| Compound | Symmetry | Functional | Remark | Magnitude of the spin polarisation P at the Fermi energy [%] |
|---|---|---|---|---|
| trigonal Zr6CN2 | No. 162 | r2SCAN | the magnetic order is undecided | 7 |